Computed values

With r2SCAN+rVV10, we obtain for C12H15N3S2 in Cc a gap slope with pressure of -16.1 meV/GPa, a calculated gap slope with log volume of 0.19 eV, a calculated least direct gap slope with log volume of 0.10 eV and a hydrostatic bulk modulus of 11.6 GPa.
With DFT-r2SCAN, we obtain for Ti2AlSi3 in Amm2 a states at the Fermi level per eV per atom of its element (Ti 3d) of 0.72, a states at the Fermi level per eV per atom of its element (Al 3p) of 0.11 and a states at the Fermi level per eV per atom of its element (Si 3p) of 0.081.
With DFT (LDA), we obtain for Mo4NiGaC2 in P-6m2 (on the lattice of V4NiGaC2) a density of states within about 0.2 eV of the Fermi level of 0.846 states/eV per atom.
Calculations on Se substituting for As (site 2 of 3) in InAl5As6 in P-4m2 (1 in 12) with DFT-r2SCAN yield a lattice constant a of 4.075 Å, a lattice constant c of 17.16 Å, a mean distance from the doped site to its 4 nearest neighbours of 2.539 Å and a change in volume per atom of 0.142 %.
With OFR2, we obtain for WMo2 in Cmme a density of states within about 0.2 eV of the Fermi level of 0.566 states/eV per atom.
Calculations on V3CoRu2 in Cmmm with DFT-r2SCAN yield a net magnetic moment of 0.00 μB per atom.
Calculations on the dilute limit of Cu doping in B31 nickel monosilicide with DFT-r2SCAN (remark: it replaces Ni) yield a heat of solution at saturation of 0.59 eV and a change of volume of 2.3 Å³ per solute atom.
Calculations on Na2PuTiSe4 in P2/m with DFT-r2SCAN yield a spin polarisation of current of 100 %.
Calculations on Cd4SSeTe2 in I-42m with Stillinger-Weber (force field) yield a lowest optical phonon at the zone centre (negative if imaginary) of 90.30 cm⁻¹.
Calculations on a random solid solution of Cr0.5W0.5B in I41/amd with DFT-r2SCAN yield a mean nearest neighbour distances (W–B) of 2.31 Å and a mean nearest neighbour distances (Cr–B) of 2.25 Å.
With DFT-r2SCAN, we obtain for SrLa2Pd4As4 in Pmmm an interband ε2 (0.5 eV) of 14, an interband ε2 (0.75 eV) of 28, an interband ε2 (1 eV) of 23, an interband ε2 (1.25 eV) of 19, an interband ε2 (1.5 eV) of 18 and an interband ε2 (2 eV) of 14.
Calculations on NiIn2GeO6 in Pna21 with r2SCAN+U yield a density of 6.30 g/cm³ and an energy above competing phases of 94 meV/atom.
Calculations on CaSi on top of 6H-SiC(000-1) with DFT-r2SCAN yield an interface energy of 1.84 J/m².
With DFT-r2SCAN, we obtain for Ba2ScBiN6 in P4/mmm (1/1 superlattice) (remark: doubtful) a formation energy of 0.38 eV per atom.
Calculations on β-TiCl3 in P63/mcm with r2SCAN+U+rVV10 yield a hole mass (in the ab plane) of 26 m_e and a hole mass (along c) of 0.90 m_e.
With DFT-r2SCAN, we obtain for BiVO4 (bismuth vanadium tetraoxide) in P21/m a bulk modulus of 59 GPa. Experiment gives BiVO4 (C2/c) a bulk modulus of 150 GPa.